Computed values

| Crystal | Symmetry | System | Functional | Remark | Result |
|---|---|---|---|---|---|
| MnPdTe | F-43m | - | r2SCAN | - | elastic stiffness C11 105 GPa; elastic stiffness C12 82.0 GPa; elastic stiffness C44 23.2 GPa |
| PtAg2Cu3 | R3m | - | PBEsol | - | elastic modulus C33 263.3 GPa; elastic modulus C44 40.11 GPa; Poisson's ratio ν_H in the Hill approximation 0.344; aggregate compressional wave velocity V_P 4.474 km/s; transverse acoustic velocity v_T in polycrystalline form 2.182 km/s; elastic-constant Debye temperature T_D 303.6 K |
| ceria (CeO₂) | - | electrons as charge carriers | r2SCAN + spin-orbit coupling | The electrons are so heavy that they may hop rather than move in bands, which the calculation assumes | peak relaxation-time-normalized power factor at 300 K 25 ×10¹⁰ W/(m K² s); peak relaxation-time-normalized power factor at 600 K 23 ×10¹⁰ W/(m K² s); peak relaxation-time-normalized power factor at 900 K 20 ×10¹⁰ W/(m K² s) |
| Ir2 Nb1 Ti3 | Cmmm | - | r2SCAN | - | E_form -0.74 eV atom⁻¹ |
| Ru1 Sc1 Sn1 | I4/mmm | 99Ru Mössbauer spectroscopy | r2SCAN | - | Ru isomer shift relative to Ru metal -0.32 mm/s; eQV_zz(Ru) 0.36 mm/s; ruthenium electric field gradient (V_zz) 4.71 ×10²¹ V/m²; electric field gradient asymmetry η at the ruthenium nucleus 0.29 |
| I41md NbP(001) on Fd-3m Si(100), fit 3 | - | - | r2SCAN+rVV10 | - | shortest distance across the interface 2.42 Å |
| Ca6 Mg1 Zn5 | Cmmm | - | r2SCAN | - | imaginary part of the interband dielectric function at 3 eV 5.2; imaginary part of the interband dielectric function at 5 eV 3.1 |
| Hf3 Nb2 Sn3 | P6₃/mcm | - | r2SCAN | - | abs(C_Q) for Nb 53.2 MHz; max. NQR freq. (Nb) 8.86 MHz; tin electric field gradient (V_zz) 10.5 ×10²¹ V/m²; electric field gradient asymmetry η at the tin nucleus 0.83 |
| Au2 Hf1 S3 | P2₁/m | - | r2SCAN+rVV10 | - | E_form -0.89 eV atom⁻¹ |
| InAlSe3 | P61 | - | r2SCAN+rVV10, without spin-orbit coupling, over all directions | - | conduction-band effective mass 0.63 m₀ |
| kesterite Ag₂ZnGeSe₄ | - | - | r2SCAN | - | rms thermal displacement of Ag atoms parallel to c at 298 K 0.191 Å; u_rms of Ag perpendicular to c at 298 K 0.191 Å; rms thermal displacement of Zn atoms parallel to c at 298 K 0.138 Å; u_rms of Zn perpendicular to c at 298 K 0.139 Å; rms thermal displacement of Ge atoms parallel to c at 298 K 0.111 Å; u_rms of Ge perpendicular to c at 298 K 0.108 Å |
| MnGa2Br6Cl2 | C2/m | - | HSE06 | - | calculated band-gap energy 4.23 eV |
| Fe1 Gd1 K1 O3 | Cmcm | - | HSE06 | - | calculated band-gap energy 2.41 eV |
| Co1 Ga1 Sc1 | C2/m | - | r2SCAN | - | E_form -0.46 eV atom⁻¹ |
| Cu1 Pd6 Sb2 | C2/m | - | r2SCAN | - | maximum ρλ over the transport axes 16.0 ×10⁻¹⁶ Ω m² |
| Co1 Ge1 Ta1 | Pnma | - | r2SCAN + spin-orbit coupling | The undoped crystal's own electrons and holes change the coefficient by 10 μV/K or more up to 10²¹ per cm³ at 300 K, up to 10²¹ at 600 K and up to 10²¹ at 900 K, and the second set's often at heavier doping and lower temperature too. Those values, of which some even have their sign reversed, hang on the overlap, and on giving electrons and holes the same relaxation time. HSE06 gives these bands no gap | undoped electrical conductivity over relaxation time at 300 K 28 ×10¹⁸ per Ω m s; undoped electrical conductivity over relaxation time at 600 K 34 ×10¹⁸ per Ω m s; undoped electrical conductivity over relaxation time at 900 K 40 ×10¹⁸ per Ω m s |
| Ag3Cu4 | I4/mmm | - | r2SCAN | - | cell volume per atom 14.0 Å3/atom |
| Ca2 Ga1 Ni1 Pt1 | Imm2 | at p = 4.5 GPa | MACE-MPA-0 (machine-learned potential) | - | cell volume per atom 19.4 Å3/atom |
| Cu1 Na3 O12 Ta4 | P4₂/nmc | (211)-oriented surface | r2SCAN | perhaps lowered by a distortion | surface energy γ 1.35 J m-2 |
| In5 Ir1 Sr1 | P4/mmm | - | r2SCAN | - | imaginary part of the interband dielectric function at 0.5 eV 28; imaginary part of the interband dielectric function at 0.75 eV 29; imaginary part of the interband dielectric function at 1 eV 36; imaginary part of the interband dielectric function at 1.25 eV 40; imaginary part of the interband dielectric function at 1.5 eV 34; imaginary part of the interband dielectric function at 2 eV 22 |
| scheelite-type HfGeO₄ | - | - | G₀W₀@r2SCAN | - | G₀W₀ onset energy for fast impact ionization by hot electrons 9.91 eV; calculated G0W0 quasiparticle gap used in the ionisation rate calculation 6.91 eV; fast impact ionisation onset E_onset for holes (G₀W₀) 17.5 eV; G0W0 electron lifetime at 15 eV above the CBM 1.81 fs |
| Ba1 Ir1 N1 | P4₂/mmc | - | r2SCAN | - | imaginary part of the interband dielectric function at 3 eV 7.6; imaginary part of the interband dielectric function at 5 eV 3.9 |
| Co1 Fe4 | C2/m | - | r2SCAN | - | average volume of iron atoms by Bader partitioning 11.4 Å³; average volume of cobalt atoms by Bader partitioning 11.8 Å³ |
| Nb5 Sn1 Ta2 | I4/mmm | - | r2SCAN | - | 450 nm reflectance 50 %; 550 nm reflectance 53 %; 633 nm reflectance 63 %; 650 nm reflectance 64 % |